First-principles data

Compound; Symmetry; Case; measured; Method; Remark; Result
NaGaSTe; Ima2; under 4.5 GPa pressure; -; DFT (LDA); -; calculated E_g (direct) 1.048 eV
Y2Ni3Sn5; Cmc21; -; -; DFT-r2SCAN; -; calculated electronic band gap 0.00 eV
Gd2Ge2O7; P41212; -; Gd2Ge2O7 (phase not stated): refractive index 1.922; r2SCAN shifted to the HSE06 gap; -; "n_⊥c (λ = 589 nm) 1.88; index of refraction for c-polarized light (589 nm) 1.86"
V6Cr5Ga; Immm; -; -; DFT-PBEsol; -; E_form -0.11 eV per atom
Nb5GaP2; I4/mcm; -; -; DFT-r2SCAN; -; "Nb 4d orbital occupancy per atom 4.3; Nb 4d-band center vs. E_F (occupied states) -2.76 eV; Ga 4s orbital occupancy per atom 1.1; Ga 4s-band center vs. E_F (occupied states) -7.38 eV; Ga 4p orbital occupancy per atom 2.4; Ga 4p-band center vs. E_F (occupied states) -2.77 eV"
Tl5InI6; C2/m; -; -; r2SCAN+rVV10; -; "average QTAIM charge of Tl 0.59 e; average QTAIM charge of In 0.64 e; average QTAIM charge of I -0.59 e"
K2MoBr6; I4/m; -; -; r2SCAN+U+rVV10 shifted to the HSE06 gap; -; "n_⊥c (λ = 589 nm) 1.33; index of refraction for c-polarized light (589 nm) 2.00"
ordered MgScMo0.5W0.5O4; C2/m; -0.75% uniaxial deformation along [010]; -; vdW-DF2; "not the ground state; doubtful: the run may have ended in a false, metastable or unconverged electronic or spin state"; highest spin magnetic moment among all atomic sites 0.042 μ_B
Ga2AlP2As; P3m1; neutral Al vacancy (next to 1 As and 3 P), 36-atom cell; -; DFT-HSE06; doubtful: the moment doesn't fit the electron count, so bands are partly filled on this k-mesh; "calculated widest DOS gap near the Fermi level E_F 1.085 eV; calculated HOMO-LUMO energy gap ΔE_HL 0.000 eV; net spin magnetization integrated over the cell 2 μ_B; highest spin magnetic moment among all atomic sites 0.273 μ_B"
HfNb2MoO6; R3; -; -; PET-OMat-S (machine-learned potential); doubtful: it relaxed to a cell whose proportions differ from the given one's by over 8%; frequency of the lowest Γ-point optical mode (negative values denote imaginary frequencies) 103.4 cm^-1
GdZn2; Imma; -; -; DFT-r2SCAN; -; "elastic modulus c44 26.6 GPa; elastic modulus c55 43.9 GPa; elastic modulus c66 32.9 GPa"
Sr2GdCu2GaO7; Ima2; -; -; r2SCAN shifted to the HSE06 gap; -; "n (E ∥ a, λ = 589 nm) 1.96; refractive index for 589 nm light polarised parallel to the b-axis 2.40; index of refraction for c-polarized light (589 nm) 2.37"